vdW-DF-C09 predicts that WV2ReS8 (P-6m2) (remark: another spin order may be lower) has a total magnetic moment per formula unit of 0.55 μB.